Calculated properties

cubic Hg3PbSe4 (P-43m, cubic)
functional: DFT (PBEsol)
conventional cell volume (8 atoms): 250.7 Å³
volume per atom: 31.34 Å³

monoclinic Fe3Pt (P2/m, monoclinic)
functional: BEEF-vdW
volume of the unit cell (4 atoms): 53.01 Å³
volume per atom: 13.25 Å³

tetragonal MgIr3Pt2Zn4 (P4/mmm, tetragonal)
functional: r2SCAN meta-GGA
volume of the conventional unit cell: 139.7 Å³
number of formula units Z: 1

BaCaAs2O7 (P21/c)
functional: r2SCAN+rVV10
volume of the conventional unit cell (44 atoms): 709.3 Å³